DFT results

InGaPAs (Cm)
functional: PBEsol
cell volume V: 384.3 Å³
number of atoms in the cell: 16

YAu<sub>2</sub>Tl (Fm-3m, cubic)
functional: MACE-MPA-0 (machine-learned potential)
volume of the unit cell: 359.4 Å³
number of atoms in the cell: 16

Ca<sub>3</sub>SiO (Imma, orthorhombic)
functional: LDA
volume of the conventional unit cell (20 atoms): 391.2 Å³

LaI<sub>3</sub> (P6<sub>3</sub>/m, hexagonal)
functional: PW91
cell volume (8 atoms): 316.7 Å³

Cs<sub>2</sub>W<sub>3</sub>O<sub>9</sub>(TeO<sub>3</sub>) (P6<sub>3</sub>, hexagonal)
functional: AM05
unit cell volume: 592.9 Å³
number of atoms in the cell: 36

Cs<sub>2</sub>KRbTe<sub>4</sub>Se<sub>2</sub> (Cm, monoclinic)
functional: PET-OMAD-S (machine-learned potential)
remark: doubtful: it relaxed to a cell whose proportions differ from the given one's by over 8%
unit cell volume: 763.9 Å³
number of formula units Z: 2
volume per atom: 38.20 Å³

Ba<sub>2</sub>AuCu (Fm-3m, cubic)
functional: PET-OMAD-S (machine-learned potential)
unit cell volume (Z = 4): 468.4 Å³
volume per atom: 29.28 Å³

Na<sub>2</sub>BeCl<sub>4</sub> (Pmn2<sub>1</sub>, orthorhombic)
functional: r2SCAN
conventional cell volume: 377.2 Å³
number of formula units Z: 2

ScNbGa2Sb2 (Amm2)
functional: MACE-MPA-0 (machine-learned potential)
unit cell volume (12 atoms): 240.3 Å³
volume per atom: 20.02 Å³

W<sub>5</sub>Cr (P4/mmm, tetragonal)
functional: HSE06
conventional cell volume (Z = 1): 90.70 Å³

K<sub>2</sub>PdSe<sub>2</sub> (Cmc2<sub>1</sub>, orthorhombic)
functional: r2SCAN
volume of the conventional unit cell: 559.1 Å³
number of formula units Z: 4

CsBiTe<sub>4</sub> (P4/nbm, tetragonal)
functional: r²SCAN+rVV10
cell volume V: 460.1 Å³
number of atoms in the cell: 12